First-principles data

Be2ZnO3 [Cmc21, No. 36] | r2SCANh | net moment per formula unit 0.00 μB
CoFeNbSi [F-43m, No. 216] | PBEsol (remark: another spin order may be lower) | net moment per formula unit 1.96 μB